Computed values

Cs2OsO3 in P63/mmc by r²SCAN+rVV10 -> principal EFG component Vzz at the O site 3.33 ×10²¹ V/m², EFG asymmetry parameter η at the O site 0.83, O quadrupolar coupling constant CQ (absolute value) 2.06 MHz, highest nuclear quadrupole resonance frequency of oxygen 0.562 MHz
hexagonal NaS3Sc2 in P63/mmc, #194 by r2SCAN meta-GGA -> bulk modulus B0 67 GPa
hexagonal In6Pd3Sr2 in P-62m, #189 by r2SCAN meta-GGA -> reflectivity for light of wavelength 450 nm 54 %, reflectivity for light of wavelength 550 nm 71 %, reflectivity for light of wavelength 633 nm 71 %, reflectivity for light of wavelength 650 nm 72 %
tetragonal Co2Ge2Pr in I4/mmm, #139 by r2SCAN meta-GGA -> interband contribution to ε2 at 0.5 eV 51, interband contribution to ε2 at 0.75 eV 30, interband contribution to ε2 at 1 eV 20, interband contribution to ε2 at 1.25 eV 16, interband contribution to ε2 at 1.5 eV 14, interband contribution to ε2 at 2 eV 13